HSE06 + spin-orbit coupling gives mobile holes (h⁺) in InSiTe₃ (C2/m) a max. power factor/τ (Seebeck magnitude ≥ 100 μV/K, T = 300 K) of 8.9 ×10¹⁰ W/(m K² s).
r2SCAN + spin-orbit coupling predicts that electrons in PbTi(PO4)2 (C2/c) has a peak τ-scaled power factor σS²/τ at 300 K of 12 ×10¹⁰ W/(m K² s), a peak τ-scaled power factor σS²/τ at 600 K of 15 ×10¹⁰ W/(m K² s) and a peak τ-scaled power factor σS²/τ at 900 K of 15 ×10¹⁰ W/(m K² s).
HSE06 + spin-orbit coupling predicts that mobile holes (h⁺) in Bi₂Ge₂O₇ (C2/m) has a peak τ-scaled power factor σS²/τ at 300 K of 8.2 ×10¹⁰ W/(m K² s), a peak τ-scaled power factor σS²/τ at 600 K of 21 ×10¹⁰ W/(m K² s) and a peak τ-scaled power factor σS²/τ at 900 K of 33 ×10¹⁰ W/(m K² s).
HSE06 + spin-orbit coupling predicts that electrons in RbPO3 (P21/c) has a peak τ-scaled power factor σS²/τ at 300 K of 2.9 ×10¹⁰ W/(m K² s), a peak τ-scaled power factor σS²/τ at 600 K of 8.2 ×10¹⁰ W/(m K² s) and a peak τ-scaled power factor σS²/τ at 900 K of 15 ×10¹⁰ W/(m K² s).
r2SCAN + spin-orbit coupling gives holes in BaSrSn (Pnma) (remark: The undoped crystal's own electrons and holes change the coefficient by 10 μV/K or more up to 10¹⁹ per cm³ at 600 K and up to 10²⁰ at 900 K, and the second set's often at heavier doping and lower temperature too. Those values, of which some even have their sign reversed, hang on the gap, and on giving electrons and holes the same relaxation time. r2SCAN usually makes a gap too narrow. HSE06 gives these bands a gap of 0.33 eV) a peak τ-scaled power factor σS²/τ at 300 K of 6.1 ×10¹⁰ W/(m K² s), a peak τ-scaled power factor σS²/τ at 600 K of 11 ×10¹⁰ W/(m K² s) and a peak τ-scaled power factor σS²/τ at 900 K of 14 ×10¹⁰ W/(m K² s).
r2SCAN + spin-orbit coupling gives conduction-band electrons in Sm₂C₃N₆ (C2/m) a peak τ-scaled power factor σS²/τ at 300 K of 15 ×10¹⁰ W/(m K² s), a peak τ-scaled power factor σS²/τ at 600 K of 28 ×10¹⁰ W/(m K² s) and a peak τ-scaled power factor σS²/τ at 900 K of 40 ×10¹⁰ W/(m K² s).
HSE06 + spin-orbit coupling predicts that mobile holes (h⁺) in zinc-blende InAs has a peak τ-scaled power factor σS²/τ at 300 K of 7.2 ×10¹⁰ W/(m K² s), a peak τ-scaled power factor σS²/τ at 600 K of 27 ×10¹⁰ W/(m K² s) and a peak τ-scaled power factor σS²/τ at 900 K of 54 ×10¹⁰ W/(m K² s).
HSE06 + spin-orbit coupling gives conduction-band electrons in Cu₃Y₃Sb₄ (I-43d) a max. power factor/τ (Seebeck magnitude ≥ 100 μV/K, T = 600 K) of 10 ×10¹⁰ W/(m K² s) and a max. power factor/τ (Seebeck magnitude ≥ 100 μV/K, T = 900 K) of 18 ×10¹⁰ W/(m K² s).
HSE06 + spin-orbit coupling predicts that mobile holes (h⁺) in Sn₂CaO₃ (Pnma) has a peak τ-scaled power factor σS²/τ at 300 K of 13 ×10¹⁰ W/(m K² s), a peak τ-scaled power factor σS²/τ at 600 K of 27 ×10¹⁰ W/(m K² s) and a peak τ-scaled power factor σS²/τ at 900 K of 39 ×10¹⁰ W/(m K² s).
r2SCAN + spin-orbit coupling gives mobile holes (h⁺) in Sn₂Hg₃Ag₄Se₉ (P1) (remark: The undoped crystal's own electrons and holes change the coefficient by 10 μV/K or more up to 10¹⁸ per cm³ at 600 K and up to 10¹⁹ at 900 K, and the second set's often at heavier doping and lower temperature too. Those values, of which some even have their sign reversed, hang on the gap, and on giving electrons and holes the same relaxation time. r2SCAN usually makes a gap too narrow. HSE06 gives these bands a gap of 0.95 eV) a max. power factor/τ (Seebeck magnitude ≥ 100 μV/K, T = 300 K) of 5.6 ×10¹⁰ W/(m K² s).
HSE06 + spin-orbit coupling predicts that conduction-band electrons in Y₄C₇ (P2₁/c) has a max. power factor/τ (Seebeck magnitude ≥ 100 μV/K, T = 600 K) of 11 ×10¹⁰ W/(m K² s) and a max. power factor/τ (Seebeck magnitude ≥ 100 μV/K, T = 900 K) of 21 ×10¹⁰ W/(m K² s).
r2SCAN + spin-orbit coupling predicts that conduction-band electrons in 15R-ZnS (R3m) has a peak τ-scaled power factor σS²/τ at 300 K of 1.8 ×10¹⁰ W/(m K² s), a peak τ-scaled power factor σS²/τ at 600 K of 5.0 ×10¹⁰ W/(m K² s) and a peak τ-scaled power factor σS²/τ at 900 K of 8.8 ×10¹⁰ W/(m K² s).
HSE06 + spin-orbit coupling gives conduction-band electrons in HgRb₂O₂ (I4/mmm) a peak τ-scaled power factor σS²/τ at 300 K of 18 ×10¹⁰ W/(m K² s), a peak τ-scaled power factor σS²/τ at 600 K of 38 ×10¹⁰ W/(m K² s) and a peak τ-scaled power factor σS²/τ at 900 K of 59 ×10¹⁰ W/(m K² s).
HSE06 + spin-orbit coupling predicts that mobile holes (h⁺) in AuAg₂AsS₄ (I-4) has a peak τ-scaled power factor σS²/τ at 300 K of 32 ×10¹⁰ W/(m K² s), a peak τ-scaled power factor σS²/τ at 600 K of 60 ×10¹⁰ W/(m K² s) and a peak τ-scaled power factor σS²/τ at 900 K of 72 ×10¹⁰ W/(m K² s).
HSE06 + spin-orbit coupling gives electrons in Ag2Mo2O7 (P-1) a peak τ-scaled power factor σS²/τ at 300 K of 10 ×10¹⁰ W/(m K² s), a peak τ-scaled power factor σS²/τ at 600 K of 19 ×10¹⁰ W/(m K² s) and a peak τ-scaled power factor σS²/τ at 900 K of 20 ×10¹⁰ W/(m K² s).
hybrid DFT (HSE06) predicts that electrons in hexagonal Dy(OH)3 (P63/m) has a peak τ-scaled power factor σS²/τ at 300 K of 3.0 ×10¹⁰ W/(m K² s), a peak τ-scaled power factor σS²/τ at 600 K of 8.2 ×10¹⁰ W/(m K² s) and a peak τ-scaled power factor σS²/τ at 900 K of 14 ×10¹⁰ W/(m K² s).
HSE06 + spin-orbit coupling predicts that conduction-band electrons in Li₂CsCl₃ (Pbcn) has a peak τ-scaled power factor σS²/τ at 300 K of 2.7 ×10¹⁰ W/(m K² s), a peak τ-scaled power factor σS²/τ at 600 K of 7.4 ×10¹⁰ W/(m K² s) and a peak τ-scaled power factor σS²/τ at 900 K of 14 ×10¹⁰ W/(m K² s).
HSE06 + spin-orbit coupling predicts that conduction-band electrons in TaIrSr₂O₆ (C2/m) has a peak τ-scaled power factor σS²/τ at 300 K of 22 ×10¹⁰ W/(m K² s), a peak τ-scaled power factor σS²/τ at 600 K of 45 ×10¹⁰ W/(m K² s) and a peak τ-scaled power factor σS²/τ at 900 K of 67 ×10¹⁰ W/(m K² s).
HSE06 + spin-orbit coupling gives conduction-band electrons in LiKTe (P4/nmm) a peak τ-scaled power factor σS²/τ at 300 K of 2.0 ×10¹⁰ W/(m K² s), a peak τ-scaled power factor σS²/τ at 600 K of 6.1 ×10¹⁰ W/(m K² s) and a peak τ-scaled power factor σS²/τ at 900 K of 21 ×10¹⁰ W/(m K² s).
HSE06 + spin-orbit coupling predicts that conduction-band electrons in Ag₂BaO₄ (I4₁/a) (remark: The electrons are so heavy that they may hop rather than move in bands, which the calculation assumes) has a peak τ-scaled power factor σS²/τ at 300 K of 9.4 ×10¹⁰ W/(m K² s), a peak τ-scaled power factor σS²/τ at 600 K of 13 ×10¹⁰ W/(m K² s) and a peak τ-scaled power factor σS²/τ at 900 K of 16 ×10¹⁰ W/(m K² s).
HSE06 + spin-orbit coupling predicts that conduction-band electrons in BiLuO₃ (Pnma) has a peak τ-scaled power factor σS²/τ at 300 K of 16 ×10¹⁰ W/(m K² s), a peak τ-scaled power factor σS²/τ at 600 K of 30 ×10¹⁰ W/(m K² s) and a peak τ-scaled power factor σS²/τ at 900 K of 37 ×10¹⁰ W/(m K² s).
r2SCAN + spin-orbit coupling predicts that conduction-band electrons in SrGeOSe₂ (P2₁2₁2₁) has a peak τ-scaled power factor σS²/τ at 600 K of 11 ×10¹⁰ W/(m K² s).
HSE06 + spin-orbit coupling predicts that electrons in Ca5Ge2N6 (C2/c) has a peak τ-scaled power factor σS²/τ at 300 K of 2.3 ×10¹⁰ W/(m K² s), a peak τ-scaled power factor σS²/τ at 600 K of 6.3 ×10¹⁰ W/(m K² s) and a peak τ-scaled power factor σS²/τ at 900 K of 11 ×10¹⁰ W/(m K² s).
r2SCAN + spin-orbit coupling gives holes in Li2B2Se5 (C2/c) a max. power factor/τ (Seebeck magnitude ≥ 100 μV/K, T = 300 K) of 11 ×10¹⁰ W/(m K² s).
r2SCAN + spin-orbit coupling gives mobile holes (h⁺) in ordered InSe₀.₅S₀.₅ (P3m1) (remark: The undoped crystal's own electrons and holes change the coefficient by 10 μV/K or more up to 10¹⁸ per cm³ at 900 K, and the second set's often at heavier doping and lower temperature too. Those values hang on the gap, and on giving electrons and holes the same relaxation time. r2SCAN usually makes a gap too narrow. HSE06 gives these bands a gap of 1.04 eV) a peak τ-scaled power factor σS²/τ at 300 K of 6.4 ×10¹⁰ W/(m K² s), a peak τ-scaled power factor σS²/τ at 600 K of 16 ×10¹⁰ W/(m K² s) and a peak τ-scaled power factor σS²/τ at 900 K of 26 ×10¹⁰ W/(m K² s).
HSE06 + spin-orbit coupling gives mobile holes (h⁺) in Ag₂BaSiSeS₃ (P1) a peak τ-scaled power factor σS²/τ at 300 K of 2.8 ×10¹⁰ W/(m K² s), a peak τ-scaled power factor σS²/τ at 600 K of 7.6 ×10¹⁰ W/(m K² s) and a peak τ-scaled power factor σS²/τ at 900 K of 14 ×10¹⁰ W/(m K² s).
HSE06 + spin-orbit coupling gives mobile holes (h⁺) in WCu₂Se₄ (P-42m) a peak τ-scaled power factor σS²/τ at 300 K of 15 ×10¹⁰ W/(m K² s), a peak τ-scaled power factor σS²/τ at 600 K of 39 ×10¹⁰ W/(m K² s) and a peak τ-scaled power factor σS²/τ at 900 K of 59 ×10¹⁰ W/(m K² s).
r2SCAN + spin-orbit coupling predicts that conduction-band electrons in beta-GaNaO₂ has a peak τ-scaled power factor σS²/τ at 300 K of 2.5 ×10¹⁰ W/(m K² s), a peak τ-scaled power factor σS²/τ at 600 K of 7.0 ×10¹⁰ W/(m K² s) and a peak τ-scaled power factor σS²/τ at 900 K of 13 ×10¹⁰ W/(m K² s).
HSE06 + spin-orbit coupling gives mobile holes (h⁺) in Pb₂BO₃Br (P321) a peak τ-scaled power factor σS²/τ at 300 K of 21 ×10¹⁰ W/(m K² s), a peak τ-scaled power factor σS²/τ at 600 K of 43 ×10¹⁰ W/(m K² s) and a peak τ-scaled power factor σS²/τ at 900 K of 51 ×10¹⁰ W/(m K² s).
r2SCAN + spin-orbit coupling predicts that mobile holes (h⁺) in AgF (Pm-3m) (remark: The undoped crystal's own electrons and holes change the coefficient by 10 μV/K or more up to 10²¹ per cm³ at 300 K, up to 10²¹ at 600 K and up to 10²¹ at 900 K, and the second set's often at heavier doping and lower temperature too. Those values, of which some even have their sign reversed, hang on the overlap, and on giving electrons and holes the same relaxation time. r2SCAN can close a real gap. HSE06 gives these bands a gap of 1.18 eV) has a peak τ-scaled power factor σS²/τ at 300 K of 19 ×10¹⁰ W/(m K² s), a peak τ-scaled power factor σS²/τ at 600 K of 29 ×10¹⁰ W/(m K² s) and a peak τ-scaled power factor σS²/τ at 900 K of 22 ×10¹⁰ W/(m K² s).
HSE06 + spin-orbit coupling predicts that conduction-band electrons in ordered MgTe₀.₇₅S₀.₂₅ (Pmn2₁) has a max. power factor/τ (Seebeck magnitude ≥ 100 μV/K, T = 600 K) of 5.2 ×10¹⁰ W/(m K² s).
r2SCAN + spin-orbit coupling gives conduction-band electrons in TiPtSr₂O₆ (I4/m) (remark: The undoped crystal's own electrons and holes change the coefficient by 10 μV/K or more up to 10¹⁸ per cm³ at 900 K, and the second set's often at heavier doping and lower temperature too. Those values hang on the gap, and on giving electrons and holes the same relaxation time. r2SCAN usually makes a gap too narrow. HSE06 gives these bands a gap of 2.48 eV) a max. power factor/τ (Seebeck magnitude ≥ 100 μV/K, T = 300 K) of 17 ×10¹⁰ W/(m K² s).